Computed values

RbK2TlBr4 (P2/m, monoclinic)
functional: PBEsol
calculated direct band gap: 3.670 eV

cubic indium arsenide (F$\bar{4}$3m)
functional: HSE06+D3
calculated band-gap energy: 0.60 eV
measured: band gap 0.35 eV (bulk)

In$_5$Se$_8$(210) (F$\bar{4}$3m)
functional: r2SCAN+rVV10
remark: perhaps lowered by a distortion
surface energy per unit area: 0.30 J/m2

double perovskite La$_2$CoIrO$_6$
functional: r2SCAN+U
effective mass of electrons at an angle of 5° to the normal of the ab plane: 1.4 mₑ
conduction-band effective mass at 5° from the a axis: 2.8 mₑ
m$_e$*[010]: 4.9 mₑ

PtPd$_2$Ni$_5$Si$_4$ (Pm), arsenic at the silicon position (As$_{Si}$) (next to 5 Ni, 2 Pd and 2 Pt), 1 out of 8
functional: r2SCAN
electronic density of states near the Fermi level (within about 0.4 eV): 0.234 states/eV per atom

AlRu electrode on Al$_2$O$_3$
functional: r2SCAN with HSE06 band edges
remark: a learned potential made the glass; doubtful
E$_F$ − E$_v$ at the interface: 4.55 eV

Cu$_8$Au$_4$In (Pmm2)
functional: r2SCAN
unscreened free-electron (Drude) plasma energy: 6.53 eV
lowest of the three principal unscreened plasma energies: 5.59 eV
localised surface plasmon Q factor (−ε$_1$/ε$_2$) for 633 nm light: 0.86
solar absorptance of an opaque sample: 25 %
VLT (10 nm film): 31 %
width of the hyperbolic region: 0.00 eV

rubidium molybdenyl iodate (Pna2$_1$), strontium at the rubidium position (Sr$_{Rb}$)
functional: r2SCAN with HSE06 band edges
remark: further charges may be stable
(+/0) level relative to the valence band maximum: 2.79 eV
donor ionization energy (+/0): 0.97 eV

MgGa2GeN4 (I-42m), electrons
functional: r2SCAN + spin-orbit coupling
thermoelectric power (TEP) at 300 K with doping of 1e+18 per cubic centimetre: -294 μV K⁻¹
thermoelectric power (TEP) at 300 K with doping of 1e+19 per cubic centimetre: -121 μV K⁻¹
thermoelectric power (TEP) at 300 K with doping of 1e+20 per cubic centimetre: -32 μV K⁻¹

LaRu2GeAs (I4mm)
functional: r2SCAN
5d-projected local density of states at the Fermi level per eV per lanthanum atom: 0.65
4f-projected local density of states at the Fermi level per eV per lanthanum atom: 0.086
4d-projected local density of states at the Fermi level per eV per ruthenium atom: 0.49
4s-projected local density of states at the Fermi level per eV per germanium atom: 0.032
4p-projected local density of states at the Fermi level per eV per germanium atom: 0.17
4s-projected local density of states at the Fermi level per eV per arsenic atom: 0.023

tungsten trioxide (P$\bar{4}$2$_1$m), holes in the valence band
functional: r2SCAN + spin-orbit coupling
max. power factor/τ (T = 300 K): 16 ×10¹⁰ W/(m K² s)
max. power factor/τ (T = 600 K): 42 ×10¹⁰ W/(m K² s)
max. power factor/τ (T = 900 K): 73 ×10¹⁰ W/(m K² s)

V$_4$CoRu$_5$ (P4/mmm)
functional: r2SCAN
bulk modulus K: 246 GPa

C$_{14}$H$_2$F$_{10}$N$_2$ (P2$_1$/c)
functional: r2SCAN+rVV10
minimum C–H interatomic distance: 1.09 Å
minimum C–N interatomic distance: 1.29 Å
minimum C–F interatomic distance: 1.33 Å
d$_{NN}$(C–C): 1.38 Å

Nb$_5$Ru (P4/mmm), uniaxial [100] strain of +1.6%, laterally clamped
functional: PET-OMat-S (machine-learned potential)
softest optical mode frequency at q = 0 (negative if unstable): 70.31 cm^-1

Bi$_4$Se$_3$S$_3$ (Pmc2$_1$), vacant sulfur site (Va$_{S}$), Wyckoff position 2b at (0.5, 0.45, 0.27)
functional: r2SCAN+rVV10 with HSE06 band edges
remark: further charges may be stable
(2+/0) level relative to the valence band maximum: 1.33 eV
(2+/0) level's depth below the conduction band minimum: 0.35 eV

titanium nickel tin (P6$_3$mc)
functional: r2SCAN
shear elastic modulus: 70 GPa
Young's modulus of elasticity: 178 GPa
measured: TiNiSn (half-Heusler, F-43m): shear modulus 67.5 GPa (isotropic polycrystal, printed as c44, RUS), Young's modulus 171.6 GPa (polycrystal, RUS)

zirconium tetrachloride (P2/c), conduction-band electrons
functional: r2SCAN + spin-orbit coupling
max. power factor/τ (T = 300 K): 12 ×10¹⁰ W/(m K² s)
max. power factor/τ (T = 600 K): 14 ×10¹⁰ W/(m K² s)
max. power factor/τ (T = 900 K): 13 ×10¹⁰ W/(m K² s)

monoclinic aluminum niobate (C2/m), silicon at the aluminum position (Si$_{Al}$), under the most favorable growth conditions for the defect
functional: r2SCAN with HSE06 band edges
remark: further charges may be stable
energy of formation for net charge +1 with the electron chemical potential at the VBM: -2.44 eV

Zr$_3$TiSn (P2$_1$/c), Sn-119 Moessbauer spectrometry
functional: r2SCAN
isomeric shift of Sn referred to CaSnO$_3$ or SnO$_2$: 1.58 mm/s
Mössbauer quadrupole splitting of tin: 0.19 mm/s
η of the EFG at Sn: 0.24

NaAg2IrCl6 (R-3, rhombohedral)
functional: r2SCAN
CBM effective mass: 2.80 mₑ

BaGeSi3O9 (P-6c2), Si on Ge's site
functional: r2SCAN with HSE06 band edges
photoluminescence linewidth at 300 K for recombination of a conduction-band electron with the defect in charge state +1: 0.81 eV

V6IrSb (Pm-3)
functional: r2SCAN
number of electrons in occupied 3d states per V atom: 4.0
normalized first moment of the occupied V 3d projected density of states about E$_F$: -1.80 eV
number of electrons in occupied 5d states per Ir atom: 7.8
normalized first moment of the occupied Ir 5d projected density of states about E$_F$: -3.82 eV
number of electrons in occupied 5s states per Sb atom: 1.4
normalized first moment of the occupied Sb 5s projected density of states about E$_F$: -11.30 eV

Co$_3$Cr$_4$(PO$_4$)$_6$ (P$\bar{1}$)
functional: r2SCAN+U
shear elastic modulus: 73.0 GPa
Young's modulus of elasticity: 187 GPa
lateral contraction ratio ν: 0.28
ρ: 3.96 g/cm³
bulk modulus of elasticity: 143 GPa
universal anisotropy index A^U: 0.48

SrSn2Cl6·5H2O (C2/c), Er dopant on a Sn site
functional: HSE06
remark: 4f levels left out
(+/-) level relative to the valence band maximum: 3.30 eV
(+/-) level's depth below the conduction band minimum: 1.52 eV

L21 TiMn$_2$Si
functional: r2SCAN+rVV10
remark: doubtful: it includes the strain energy of another functional's geometry
E$_{form}$: -0.45 eV/atom

Tb$_7$CoI$_{12}$ (R$\bar{3}$)
functional: r2SCAN+rVV10
remark: without LO-TO splitting
ω$_{max}$(Γ): 255 cm^-1

Rb$_2$Pt$_3$Se$_2$S$_2$ (Cmmm), m/n superlattice, m = 2, n = 2
functional: r2SCAN
mean atomic volume: 26.6 Å³/atom

hexagonal La2O3 (P-3m1), Al on La's site next to a vacancy of O
functional: HSE06
pair binding energy for (Al$_{La}$–Va$_{O}$)[2+] from Al$_{La}$[0] + Va$_{O}$[2+] (isolated defects minus complex): 0.46 eV
pair binding energy for (Al$_{La}$–Va$_{O}$)[+] from Al$_{La}$[0] + Va$_{O}$[+] (isolated defects minus complex): 0.32 eV
pair binding energy for (Al$_{La}$–Va$_{O}$)[0] from Al$_{La}$[0] + Va$_{O}$[0] (isolated defects minus complex): 0.07 eV
pair binding energy for (Al$_{La}$–Va$_{O}$)[-] from Al$_{La}$[-] + Va$_{O}$[0] (isolated defects minus complex): 0.13 eV

InAlP2 (I-42d), P 2p3/2 core level
functional: HSE06
binding energy relative to the valence band maximum: 127.48 eV

Sc$_2$Ag (Pnma)
functional: r2SCAN
unscreened free-electron (Drude) plasma energy: 1.74 eV
lowest of the three principal unscreened plasma energies: 1.36 eV
lowest plasmon frequency: 12.02 eV
localised surface plasmon Q factor (−ε$_1$/ε$_2$) for 633 nm light: 0.07
solar absorptance of an opaque sample: 46 %
VLT (10 nm film): 34 %

YAuGe (P63mc), electrons
functional: HSE06 + spin-orbit coupling
thermoelectric power (TEP) at 300 K with doping of 1e+18 per cubic centimetre: -31 μV K⁻¹
thermoelectric power (TEP) at 300 K with doping of 1e+19 per cubic centimetre: -32 μV K⁻¹
thermoelectric power (TEP) at 300 K with doping of 1e+20 per cubic centimetre: -44 μV K⁻¹
thermoelectric power (TEP) at 300 K with doping of 1e+21 per cubic centimetre: -54 μV K⁻¹

LiSrIrH$_6$ (F$\bar{4}$3m)
functional: r2SCAN
n-type DOS effective mass: 1.1 mₑ
electron effective density of states (Nc) at 300 K: 2.9e+19 cm^-3
energy separation to the next conduction band: 3.03 eV
hole effective mass m$_h$*: 18 mₑ
hole DOS mass m$_{dh}$: 47 mₑ
300 K effective density of valence-band states N$_V$: 8.2e+21 cm^-3